## Mn₂Co₄SiGe [P4/mmm]
WC results
magnetic moment: 10.00 μB per formula unit

## CaMgPO₃N [Pnma]
r²SCAN results
net magnetic moment: 0.00 μB/formula unit

## Fe3CoNi8 [P2/m]
DFT-LDA results
remark: another spin order may be lower
total magnetic moment: 14.20 μB per formula unit

## SrSiH₆ [C2/c]
r²SCAN results
magnetic moment: 0.00 μB per formula unit

## Ni2In-type MnNiGe
r²SCAN results
total spin moment: 0.00 μB per formula unit

## Li₃Ni₂Mn₃O₈ [R3̄m]
r2SCAN+rVV10 results
net magnetisation: 12.0 μB per formula unit

## Rh₂Sn₃ [P6₃/mmc]
r²SCAN results
net magnetic moment per f.u.: 0.00 μ_B

## Rb₂NaAgF₆ [Fm3̄m]
r²SCAN results
total spin moment: 0.00 μB/formula unit

## SrTiGeO5 [C2/c]
GGA-PBE results
total magnetic moment per formula unit: 0.00 μB

## cubic germanium telluride [Fm3̄m]
r2SCANh results
total magnetic moment per formula unit: 0.00 μB

## Ru₂O₅ [P4₂/mnm]
r²SCAN results
magnetic moment per formula unit: 0.00 μB

## CrRe₂IrPd₂ [Ima2]
r²SCAN results
magnetic moment: 0.00 μB/formula unit

## Ce₂SnH₂ [I4/mmm]
r²SCAN results
net moment: 0.00 μB/formula unit

## Pd₂PtSe [Cmcm]
r²SCAN results
total spin moment: 0.00 μB/formula unit

## TiCoBe2 [R-3m]
r²SCAN results
magnetic moment: 1.01 μB per formula unit

## RbInSn₂Se₆ [Cmcm]
r2SCAN+rVV10 results
total magnetic moment per formula unit: 0.00 μB

## BaCu2ThSe4 [C2/m]
r2SCAN+rVV10 results
magnetic moment: 0.00 μB per formula unit

## LuPt [Pnma]
r²SCAN results
net magnetic moment: 0.00 μB per formula unit

## La₄As₃Se [Cmmm]
r²SCAN results
magnetic moment: 0.00 μB/formula unit

## Y3SiSe2 [Immm]
r2SCAN+rVV10 results
total spin moment: 0.00 μB per formula unit

## Bi₄As₃Te [Pm]
r2SCAN+rVV10 results
net magnetisation: 0.00 μB per formula unit

## Rb₂KScBr₆ [Fm3̄m]
r2SCAN+rVV10 results
total spin moment per formula unit: 0.00 μB

## FeBi₂O₆ [Pnnm]
HSE results
remark: another spin order may be lower
total spin moment: 2.30 μB per formula unit

## TaVCr [Cmcm]
GGA-PBEsol results
net moment: 0.00 μB/formula unit